Simulation summary

[r2SCAN+U] KCrP2O7 [P21/c]: dNN(P–O) = 1.49 Å, dNN(Cr–O) = 1.93 Å, dNN(K–O) = 2.73 Å
[DFT (r2SCAN)] orthorhombic Zr3NiIr2In2Al [#38]: dNN(Ni–Al) = 2.41 Å, dNN(Ni–In) = 2.62 Å, dNN(Ir–Al) = 2.71 Å, dNN(Zr–Ir) = 2.74 Å
[DFT (r2SCAN)] tetragonal Sr8Pd5Pt [#82]: dNN(Sr–Pt) = 3.05 Å, dNN(Sr–Pd) = 3.06 Å
[DFT (r2SCAN)] tetragonal AgRuO4 [#88]: dNN(Ru–O) = 1.74 Å, dNN(Ag–O) = 2.42 Å
[r2SCAN+rVV10] orthorhombic CdSb (cadmium monoantimonide) [#61]: dNN(Cd–Sb) = 2.81 Å
[DFT (r2SCAN)] La6AmO12 [R-3]: dNN(Am–O) = 2.09 Å, dNN(La–O) = 2.35 Å
[DFT (r2SCAN)] V4C2AsP [P-6m2]: dNN(V–C) = 2.05 Å, dNN(V–P) = 2.41 Å, dNN(V–As) = 2.53 Å
[r2SCAN+rVV10] tetragonal K2ReOBr5 [#107]: dNN(Re–O) = 1.68 Å, dNN(Re–Br) = 2.54 Å, dNN(K–Br) = 3.49 Å
[DFT (r2SCAN)] orthorhombic YSc2In [#71]: dNN(Sc–In) = 3.06 Å, dNN(Y–In) = 3.17 Å
[DFT (r2SCAN)] orthorhombic La6Au5In [#71]: dNN(La–Au) = 3.15 Å, dNN(La–In) = 3.35 Å
[DFT (r2SCAN)] α2-Au3Zn: dNN(Au–Zn) = 2.69 Å
[DFT (r2SCAN)] NiAsTe [P21/c]: dNN(Ni–As) = 2.40 Å, dNN(Ni–Te) = 2.57 Å
[DFT (r2SCAN)] trigonal MgAl2Si2 [#164]: dNN(Al–Si) = 2.48 Å, dNN(Mg–Si) = 2.86 Å
[DFT (r2SCAN)] LaPd6Au6 [Immm]: smallest palladium–palladium separation d_min = 2.70 Å, dNN(Pd–Au) = 2.71 Å, dNN(La–Au) = 3.12 Å
[DFT (r2SCAN)] langbeinite-type Tl2Mg2Mo3O12: dNN(Mo–O) = 1.75 Å, dNN(Mg–O) = 2.04 Å, dNN(Tl–O) = 2.93 Å
[r2SCAN+rVV10] trigonal W3MoSe6S2 [#156]: dNN(W–S) = 2.43 Å, dNN(Mo–Se) = 2.52 Å, dNN(W–Se) = 2.52 Å
[DFT (r2SCAN)] Y4Pt9Al24 [P-1]: dNN(Pt–Al) = 2.50 Å, dNN(Y–Al) = 3.06 Å
[DFT (r2SCAN)] trigonal La2Pd4AlSn [#164]: dNN(Pd–Al) = 2.69 Å, dNN(Pd–Sn) = 2.73 Å, dNN(La–Pd) = 3.00 Å
[r2SCAN+rVV10] rhombohedral BaCaNiGa [#160]: dNN(Ni–Ga) = 2.43 Å, dNN(Ca–Ga) = 3.04 Å, dNN(Ba–Ni) = 3.32 Å
[DFT (r2SCAN)] Mo5Cr4 [I4/mmm]: smallest molybdenum–molybdenum separation d_min = 2.61 Å, smallest chromium–chromium separation d_min = 2.62 Å
[DFT (r2SCAN)] tetragonal MgNiAs [#129]: dNN(Ni–As) = 2.42 Å, dNN(Mg–As) = 2.69 Å
[DFT (r2SCAN)] hexagonal Zr3AsP2 [#194]: dNN(Zr–P) = 2.61 Å, dNN(Zr–As) = 2.78 Å
[DFT (r2SCAN)] monoclinic LaPtAu2 [#15]: smallest gold–gold separation d_min = 2.72 Å, smallest platinum–platinum separation d_min = 2.74 Å, dNN(La–Pt) = 3.10 Å
[DFT (r2SCAN)] tetragonal SrIrZnSn2 [#129]: dNN(Ir–Sn) = 2.61 Å, dNN(Zn–Sn) = 2.78 Å, dNN(Sr–Sn) = 3.47 Å